Calculated properties

CaPt3P in I4mm was studied in r2SCAN+SOC, where its cell volume equals 173.5 Å³, its number of formula units Z equals 2 and its volume per atom equals 17.35 Å³.
BaH2 in Pnma was studied in PW91, where its cell volume equals 223.1 Å³, its number of atoms in the cell equals 12 and its volume per atom equals 18.59 Å³.